1. W2CGe (space group R3m): r²SCAN unit cell volume (hexagonal axes, 12 atoms) 158.6 Å³
2. Ag3SI (space group R3): r2SCAN+rVV10 unit-cell volume (hexagonal axes, Z = 3) 344.8 Å³, volume per atom 22.99 Å³
3. MgCd2NpO6 (space group P2_1/c, No. 14): r2SCAN+U unit cell volume (20 atoms) 246.4 Å³
4. GdPtHg (space group Pnma): PBE+U conventional cell volume (Z = 4) 271.4 Å³
5. Cu2VO4 (space group I4_1/amd, No. 141): r²SCAN volume of the conventional unit cell 313.6 Å³, number of atoms in the cell 28, volume per atom 11.20 Å³
6. InGaAs2 (space group Aem2, No. 39): GGA-PBEsol volume of the conventional unit cell 814.2 Å³, number of atoms in the cell 32
7. brookite TiO2 (space group Pbca, No. 61): r²SCAN conventional cell volume 257.3 Å³, number of atoms in the cell 24
8. Y2CoMoO6 (space group R-3, No. 148): PET-OMat-S (machine-learned potential) (remark: not the ground state; doubtful: it relaxed to a cell whose proportions differ from the given one's by over 8%) cell volume (hexagonal axes) 375.3 Å³, number of formula units Z 3
9. YAuSTe (space group R-3m, No. 166): r2SCAN+D3(BJ) cell volume (hexagonal axes) 633.9 Å³, number of formula units Z 6
10. half-Heusler TiPdGe: r²SCAN volume of the conventional unit cell (12 atoms) 207.1 Å³
11. Zr4Te3S (space group Pm, No. 6): MACE-MPA-0 (machine-learned potential) unit cell volume 185.2 Å³, number of atoms in the cell 8, volume per atom 23.14 Å³
12. CsNbS6 (space group Cc, No. 9): r2SCAN+rVV10 unit cell volume (32 atoms) 853.8 Å³
13. Mo2ZnC (space group R-3m, No. 166): PET-OMAD-S (machine-learned potential) volume of the conventional unit cell (hexagonal axes, Z = 3) 156.4 Å³, volume per atom 13.03 Å³
14. W4Ta7Mo5 (space group P-43m, No. 215): GGA-PBEsol volume of the unit cell 260.8 Å³, number of atoms in the cell 16
15. MgTa2C (space group P63/mmc): r²SCAN cell volume V 125.1 Å³, number of formula units Z 2
16. MnHgSSe (space group P3m1, No. 156): MACE-MPA-0 (machine-learned potential) cell volume 106.9 Å³, number of atoms in the cell 4
17. AgCr4NiTe8 (space group F-43m, No. 216): PET-OMat-S (machine-learned potential) unit-cell volume 1437 Å³, number of formula units Z 4
18. CaCu2As2 (space group I4/mmm, No. 139): r²SCAN volume of the unit cell 178.3 Å³, number of formula units Z 2, volume per atom 17.83 Å³
19. LaMgHfAs3 (space group P21/m): r²SCAN unit cell volume (Z = 2) 284.9 Å³
20. CsNa2TaS4 (space group I-42m): r²SCAN volume of the conventional unit cell (Z = 2) 474.1 Å³
21. SrRu2GeAs (space group I4mm, No. 107): PET-OMAD-S (machine-learned potential) cell volume (Z = 2) 187.1 Å³
22. PdSn (space group P6_3/mmc, No. 194): rSCAN cell volume V (Z = 2) 80.57 Å³
23. ReSi (space group P2_13, No. 198): GGA-PBE conventional cell volume (8 atoms) 110.4 Å³
24. TaRu (space group Imma): r²SCAN conventional cell volume (8 atoms) 127.5 Å³